{"compound": "LuOCl", "space_group": "R-3m", "method": "rev-vdW-DF2", "magnetization M [μB/atom]": 0.00}
{"compound": "LuZnGaO4", "space_group": "P2/m, monoclinic", "method": "r2SCAN meta-GGA", "magnetization M [μB/atom]": 0.00}
{"compound": "K2NiCl6", "space_group": "Fm-3m, cubic", "method": "DFT (PBE)", "magnetization M [μB/atom]": 0.00}
{"compound": "CaPdH2", "space_group": "P4/mmm, tetragonal", "method": "r2SCAN+rVV10", "magnetization M [μB/atom]": 0.00}
{"compound": "cadmium dolomite (MgCd(CO3)2)", "method": "r2SCAN meta-GGA", "magnetization M [μB/atom]": 0.00}
{"compound": "NaCaSbO3", "space_group": "P63", "method": "DFT (PBE)", "magnetization M [μB/atom]": 0.00}
{"compound": "CuB9N9I", "space_group": "P3, trigonal", "method": "r2SCAN+rVV10", "magnetization M [μB/atom]": 0.00}
{"compound": "Mn2P2S3Se3", "space_group": "R3, rhombohedral", "system": "+3% isotropic strain within the (0001) plane", "method": "DFT (PBE)", "magnetization M [μB/atom]": 0.00}
{"compound": "CaW2O6", "space_group": "Pmn21, orthorhombic", "method": "r2SCAN meta-GGA", "magnetization M [μB/atom]": 0.00}
{"compound": "TbMnO4", "space_group": "I41/amd, tetragonal", "method": "r2SCAN+U", "remark": "4f moments left out", "magnetization M [μB/atom]": 0.00}
{"compound": "Cs2Po", "space_group": "Fm-3m, cubic", "method": "r2SCAN+rVV10", "magnetization M [μB/atom]": 0.00}
{"compound": "ThNi", "space_group": "Pnma, orthorhombic", "method": "r2SCAN+rVV10", "magnetization M [μB/atom]": 0.07}
{"compound": "ZrCoSn", "space_group": "P-62m", "method": "r2SCAN+rVV10", "magnetization M [μB/atom]": 0.00}
{"compound": "NaTiNI", "space_group": "R3m", "method": "DFT (PBEsol)", "magnetization M [μB/atom]": 0.22}
{"compound": "La2Sb3Te", "space_group": "P4mm", "method": "r2SCAN meta-GGA", "magnetization M [μB/atom]": 0.00}
{"compound": "ZnFe3O4", "space_group": "P42/mmc, tetragonal", "method": "r2SCAN+U", "magnetization M [μB/atom]": 0.00}
{"compound": "CsHf2O3(OH)3", "space_group": "R3, rhombohedral", "method": "r2SCAN meta-GGA", "magnetization M [μB/atom]": 0.00}
{"compound": "Ti5Ru3", "space_group": "Im-3m", "method": "r2SCAN meta-GGA", "magnetization M [μB/atom]": 0.00}
{"compound": "ZrPd2Au", "space_group": "I4/mmm, tetragonal", "method": "r2SCAN meta-GGA", "magnetization M [μB/atom]": 0.00}
{"compound": "MnSeO3(100)", "space_group": "Pnma, orthorhombic", "system": "t_film = 9.0 Å", "method": "HSE06 hybrid DFT", "remark": "not the ground state", "magnetization M [μB/atom]": 1.00}
{"compound": "Sn2(BF4)F3", "space_group": "C2", "method": "r2SCAN+rVV10", "magnetization M [μB/atom]": 0.00}
{"compound": "Ti3PtB4", "space_group": "Pmmm", "method": "DFT (PBE)", "magnetization M [μB/atom]": 0.00}
{"compound": "KAu2CrF6", "space_group": "P-31m, trigonal", "method": "r2SCAN+U", "magnetization M [μB/atom]": 0.00}
{"compound": "RbBaNiO3", "space_group": "C2/m, monoclinic", "method": "r2SCAN+U", "magnetization M [μB/atom]": 0.00}